With r2SCAN, we obtain for Ce5PaN6 in C2/m, no. 12 a theoretical energy band gap of 0.00 eV.